First-principles data

Within r2SCAN, W4Fe3 (P6/mmm, No. 191) is found to have a states at the Fermi level of 0.93 per eV per atom. Within r2SCAN, Pd4InSe8 (F-43m, No. 216) is found to have a states at the Fermi level of 0.69 per eV per atom. Within r2SCAN, Zr3CoIr2Al3 (P-62m) is found to have a states at the Fermi level of 0.44 per eV per atom. Hf2GaTe (Cmcm, No. 63) was studied in r2SCAN+rVV10, where its states at the Fermi level equals 0.30 per eV per atom. Pd5PtSe12 (C2/m) was studied in r2SCAN+rVV10, where its states at the Fermi level equals 0.29 per eV per atom. Ca3Ga2Sn4 (C2/m, No. 12) was studied in r2SCAN, where its states at the Fermi level equals 0.21 per eV per atom. Within r2SCAN, InTaS2 (P-6m2, No. 187) is found to have a states at the Fermi level of 0.34 per eV per atom. LaCo3Cu2 (P6/mmm, No. 191) was studied in r2SCAN, where its states at the Fermi level equals 0.35 per eV per atom. Sr3Cu2FeO9 (P-3m1, No. 164) was studied in r2SCAN, where its states at the Fermi level equals 0.44 per eV per atom. Ni7InSb2 (I4/mmm, No. 139) was studied in r2SCAN, where its states at the Fermi level equals 0.47 per eV per atom. Within r2SCAN, TiCoSi (P-62m) is found to have a states at the Fermi level of 0.39 per eV per atom. Nb14ZnSn (P4/mmm, No. 123) was studied in r2SCAN, where its states at the Fermi level equals 1.09 per eV per atom.